Computed values

r²SCAN run on HfMn6Sn6 (P6/mmm), (0001) surface, ending in 2 Sn over Sn and, on the other side, ending in Sn over 3 Mn finished: avg. surface energy γs = 0.81 J m⁻², average of the principal surface stresses (mean of both faces, tension positive) = 1.1 N/m